Computed values

We ran PBEsol on orthorhombic CuS in Cmcm and found that its logarithmically averaged phonon energy ħω_log is 9.5 meV and its product λ⟨ω²⟩ of EPC constant and mean square phonon frequency is 118 meV².